HSE06 predicts that Ag₄Ti₂SeSTe₄ [Cm] (remark: doubtful: the cell and its end members may not have kept one structure) has an energy of mixing from Ag2TiSeTe2 and Ag2TiSTe2 in the Cmc21 structure of 21.19 meV/atom.